compound; symmetry; case; functional; remark; result
B1 C1 U1; No. 63; dilute Cu solute; DFT (r2SCAN); -; "Cu solution enthalpy 1.49 eV; solution energy of Cu referenced to its chemical potential at saturation 1.49 eV; change in supercell volume due to one Cu atom 9.5 Å^3; change in heat of solution ΔH_sol on going from the elemental reference to saturation 0.00 eV"
amorphous C59H41 at 1.643 g/cm³; -; -; r²SCAN+rVV10; "a learned potential made the glass; this method failed its lab check; its conductivities tend to be low"; "Allen–Feldman κ at 100 K 0.313 W/m·K; Allen–Feldman κ at 150 K 0.480 W/m·K; Allen–Feldman κ at 200 K 0.628 W/m·K; Allen–Feldman κ at 250 K 0.755 W/m·K; Allen–Feldman κ at 400 K 1.03 W/m·K; Allen–Feldman κ at 500 K 1.14 W/m·K"
LiAg3Ir2O6; C2/m; at 300 K; DFT (r2SCAN); -; "median group velocity of heat-carrying phonons along the direction of lowest thermal conductivity 1.4 km/s; κ-weighted median phonon lifetime for transport along the least conductive direction 7.2 ps"
Ba1 Ce3 K2 O8; No. 160; -; DFT (r2SCAN); -; "shortest Ce–O bond length 2.20 Å; shortest Ba–O bond length 2.54 Å; shortest K–O bond length 2.61 Å"